Na2CuPt2O6 (C2/m) was studied in r²SCAN+U, where its mean-field ordering temperature equals 1.4 K and its Weiss temperature θW equals -1.5 K.